Calculated properties

Task: estimate the LDA (VWN) result for MgMoN2 (P63/mmc).
Answer: calculated band-gap energy 0.75 eV

Task: estimate the hybrid DFT (HSE06) result for orthorhombic Y4GaSbS9 (Aea2).
Answer: calculated band-gap energy 3.16 eV
Experimentally, Y4GaSbS9 (orthorhombic) has a band gap of 2.06 eV.